Calculated properties

r2SCAN meta-GGA predicts that Ba3Ag2Al4 in #12 has an energy above the hull (EAH) of 64 meV per atom, a cohesive energy of 3.15 eV per atom, a D(E_F) of 0.65 per eV per atom, a bare Sommerfeld coefficient of 13.77 mJ/(mol K²) and a ρ of 4.52 g/cm3.
PBEsol+DMFT gives Co4Ru3Ni in #115 an electronic specific-heat coefficient γ of 60.168 mJ/(mol K²).
r2SCAN meta-GGA gives Pt9Al2Sn in P4/mmm an energy above the hull (EAH) of 7 meV per atom, a cohesive energy of 5.75 eV per atom, a D(E_F) of 0.54 per eV per atom, a bare Sommerfeld coefficient of 15.2 mJ/(mol K²), a ρ of 17.51 g/cm3 and a heat of formation with spin-orbit effects included of -0.587 eV per atom.
PBEsol+DMFT predicts that Co2AuCu2In in #156 (external pressure of 8 GPa) has an electronic specific-heat coefficient γ of 39.468 mJ/(mol K²).